Computed values

crystal, space group, functional, remark, result
BaGa2I6, "P42/m, #84", r2SCAN+rVV10, -, conventional cell volume 831.1 Å³; number of atoms in the cell 18
Li4Ag, "I4/m, #87", r2SCAN, doubtful, conventional cell volume (Z = 2) 169.1 Å³
V13Fe3, "Amm2, #38", r2SCAN, -, cell volume (32 atoms) 407.4 Å³; volume per atom 12.73 Å³
NdBC, "I4mm, #107", r2SCAN, -, volume of the unit cell 103.7 Å³; number of formula units Z 2
hcp elemental tantalum, -, PET-OMAD-S (machine-learned potential), -, volume of the conventional unit cell 36.29 Å³; number of atoms in the cell 2
rock-salt silver monoiodide, -, PBE+D3(BJ), -, cell volume 219.2 Å³; number of atoms in the cell 8
KBaPuO4, "I4mm, #107", r2SCAN, -, unit cell volume (14 atoms) 252.4 Å³
lanthanum yttriate, "P21/m, #11", PBEsol, -, cell volume V 145.6 Å³; number of formula units Z 2
zinc diphosphide, "Pna21, #33", MS-PBEl, -, conventional cell volume 239.0 Å³; number of atoms in the cell 12
CsCl-type lithium auride, "Pm-3m, #221", PBE, -, volume of the conventional unit cell 30.57 Å³; number of formula units Z 1
ZrO2, P42/nmc, LDA, -, cell volume 64.68 Å³; number of formula units Z 2
Fr3Al2H9, "P63/mmc, #194", r2SCAN, -, unit cell volume 532.6 Å³; number of formula units Z 2; volume per atom 19.02 Å³
Pb5SSe4, "C2/m, #12", r2SCAN+rVV10, -, unit cell volume 567.5 Å³; number of formula units Z 2; volume per atom 28.38 Å³
GeSi2O6, C2, PBEsol, -, cell volume 235.5 Å³; number of atoms in the cell 18; volume per atom 13.08 Å³
Au2Al2SeS3, "P1, #1", PBEsol, -, unit-cell volume 153.1 Å³; number of formula units Z 1
Cu2HgSiSe2Te2, "Fmm2, #42", PBEsol, -, unit-cell volume 788.8 Å³; number of atoms in the cell 32